Computed values

crystal	symmetry	system	theory	remark	result
Ru2HfSi	Fm-3m	Ga on Si's site, in the growth that favours it most	r2SCAN with HSE06 band edges	Its formation energy is below zero at every Fermi level, so either the crystal takes up this defect in bulk, or a competing phase that would limit it isn't listed	formation energy with Fermi level at valence band top (charge 0) -0.66 eV; formation energy with Fermi level at valence band top (charge -1) -0.65 eV
Ca3ZrSi2O9	P21/c	N on O's site, site 4e at 0.38 0.61 0.73, in the growth that favours it most	r2SCAN with HSE06 band edges	-	formation energy with Fermi level at valence band top (charge +1) 1.05 eV; formation energy with Fermi level at valence band top (charge 0) 2.19 eV; formation energy with Fermi level at valence band top (charge -1) 4.40 eV
In6MoO12	R-3	Mg on the In site, under the most favorable growth conditions for the defect	r2SCAN with HSE06 band edges	-	formation energy with Fermi level at valence band top (charge +1) 1.51 eV; formation energy with Fermi level at valence band top (charge -1) 3.06 eV
As2La	P21/c	La vacancy defect, under the most favorable growth conditions for the defect	r2SCAN+rVV10 with HSE06 band edges	further charges may be stable	formation energy with Fermi level at valence band top (charge -2) 2.92 eV; formation energy with Fermi level at valence band top (charge -3) 3.06 eV
marcasite FeS2	Pnnm	F on the S site, under the most favorable growth conditions for the defect	r2SCAN with HSE06 band edges	-	formation energy with Fermi level at valence band top (charge +1) 1.27 eV; formation energy with Fermi level at valence band top (charge 0) 2.03 eV; formation energy with Fermi level at valence band top (charge -1) 3.42 eV; formation energy with Fermi level at valence band top (charge -2) 5.67 eV; formation energy with Fermi level at valence band top (charge -3) 8.04 eV
CdMg3Te4	P-43m	Li on the Cd site, under the most favorable growth conditions for the defect	r2SCAN+rVV10 with HSE06 band edges	further charges may be stable	formation energy with Fermi level at valence band top (charge +1) 1.27 eV; formation energy with Fermi level at valence band top (charge 0) 1.02 eV; formation energy with Fermi level at valence band top (charge -1) 1.61 eV
CaMg(AsO4)F	C2/c	Ca vacancy, in the growth that favours it most	r2SCAN with HSE06 band edges	-	formation energy with Fermi level at valence band top (charge +1) 3.43 eV; formation energy with Fermi level at valence band top (charge -1) 5.30 eV; formation energy with Fermi level at valence band top (charge -2) 7.63 eV
Mg3MoN4	Pmn21	native Mo interstitial, in equilibrium with the host's decomposition products	r2SCAN with HSE06 band edges	further charges may be stable	formation energy with Fermi level at valence band top (charge 0) 6.73 eV
monoclinic O3RbTa	-	N on the O site, 4i, frac. coords. 0.12 0 0.45, growth conditions minimizing the defect's E_form	r2SCAN with HSE06 band edges	further charges may be stable	formation energy with Fermi level at valence band top (charge +3) -2.97 eV; formation energy with Fermi level at valence band top (charge +2) -1.29 eV; formation energy with Fermi level at valence band top (charge +1) 0.55 eV; formation energy with Fermi level at valence band top (charge 0) 2.38 eV; formation energy with Fermi level at valence band top (charge -1) 4.30 eV
CaCu2O4	I41/a	N on O's site, in equilibrium with the phases into which the crystal would decompose	r2SCAN with HSE06 band edges	-	formation energy with Fermi level at valence band top (charge +1) 3.08 eV; formation energy with Fermi level at valence band top (charge 0) 3.96 eV; formation energy with Fermi level at valence band top (charge -1) 6.30 eV
trirutile Bi2MgO6	-	Li on the Mg site, in equilibrium with the host's decomposition products	r2SCAN with HSE06 band edges	further charges may be stable	formation energy with Fermi level at valence band top (charge -1) 2.76 eV
lithium niobate-type MgO3Ti	-	Ti vacancy defect, under the most favorable growth conditions for the defect	r2SCAN with HSE06 band edges	further charges may be stable	formation energy with Fermi level at valence band top (charge -2) 10.82 eV; formation energy with Fermi level at valence band top (charge -3) 12.39 eV; formation energy with Fermi level at valence band top (charge -4) 14.57 eV
Cd4Se3Te	P-43m	Se-on-Te antisite defect, under the most favorable growth conditions for the defect	r2SCAN+rVV10 with HSE06 band edges	-	formation energy with Fermi level at valence band top (charge 0) -0.07 eV
AgCuS	Pnma	P on the S site, under the most favorable growth conditions for the defect	r2SCAN with HSE06 band edges	-	formation energy with Fermi level at valence band top (charge 0) 1.73 eV; formation energy with Fermi level at valence band top (charge -1) 1.77 eV
B3O9RbZn4	P2/c	F on the O site, Wyckoff position 4g (0.04, 0.25, 0.89), chemical potential limit giving the lowest defect formation energy	r2SCAN with HSE06 band edges	further charges may be stable	formation energy with Fermi level at valence band top (charge +1) -1.94 eV; formation energy with Fermi level at valence band top (charge -1) 5.74 eV
Mg2Sn2As3P	C2	As vacancy, site 2a at 0 0.26 0, in the growth that favours it most	r2SCAN+rVV10 with HSE06 band edges	-	formation energy with Fermi level at valence band top (charge +1) 1.41 eV; formation energy with Fermi level at valence band top (charge 0) 1.93 eV; formation energy with Fermi level at valence band top (charge -1) 2.71 eV